DFT results

Sc12MgIn3 in P4/mmm by r2SCAN -> interstitial electron count per f.u. 0.62
Sr5Pd2Ag in No. 140 by r2SCAN -> interstitial electron count per f.u. 0.08
Ba7SbS5 in No. 63 by r²SCAN+rVV10 -> interstitial electron count per f.u. 0.14
Rb6ScS4 in No. 186 by r²SCAN+rVV10 -> interstitial electron count per f.u. 0.24
Sc2C in Fd-3m by r2SCAN -> interstitial electron count per f.u. 0.62
LaNi3Al9 in No. 155 by r2SCAN -> interstitial electron count per f.u. 0.63
Y12Fe2In3 in No. 139 by r2SCAN -> interstitial electron count per f.u. 0.50
Ba2Sr in Cm by r2SCAN -> interstitial electron count per f.u. 0.11
Hf4N3 in R3m by r2SCAN -> interstitial electron count per f.u. 0.15
Sc7Ru3 in No. 12 by r2SCAN -> interstitial electron count per f.u. 0.50
BaCa2Cu in No. 63 by r2SCAN -> interstitial electron count per f.u. 0.07
Sc3Ag2 in No. 123 by r2SCAN -> interstitial electron count per f.u. 0.22
Sc9Al3O2 in No. 164 by r2SCAN -> interstitial electron count per f.u. 0.61
Tm6Cu16Al7 in No. 225 by r2SCAN -> interstitial electron count per f.u. 0.15
Sc2N in No. 186 by r2SCAN -> interstitial electron count per f.u. 0.34
Hf3PdZn2 in No. 99 by r2SCAN -> interstitial electron count per f.u. 0.30
Sr6Mg23 in No. 225 by r2SCAN -> interstitial electron count per f.u. 1.27
Sc12NiIn3 in No. 123 by r2SCAN -> interstitial electron count per f.u. 0.63
Y7GaS5 in No. 63 by r2SCAN -> interstitial electron count per f.u. 0.13